Q: What does r2SCAN+U give for Np3ScRb2O12 (space group No. 12)?
A: The shortest Np–O distance is 1.91 Å, the shortest Sc–O distance is 2.09 Å and the shortest Rb–O distance is 3.20 Å.

Q: What does DFT (r2SCAN) give for Na2Pd(SeO4)2 (space group P-1)?
A: The shortest Se–O distance is 1.62 Å, the shortest Pd–O distance is 2.01 Å and the shortest Na–O distance is 2.34 Å.